crystal	symmetry	theory	result
monoclinic AmS3	No. 11	r2SCAN+rVV10	cell volume 188.4 Å³; number of atoms in the cell 8
monoclinic RhCo2	No. 12	DFT (r2SCAN)	cell volume 144.7 Å³; number of formula units Z 4
rock-salt SiC	No. 225	DFT (PBEsol)	cell volume 65.59 Å³; number of atoms in the cell 8; volume per atom 8.199 Å³
Hf3ZrCl8	R3m	PET-OMat-S+D3(BJ) (machine-learned potential)	cell volume (hexagonal axes) 746.2 Å³; number of formula units Z 3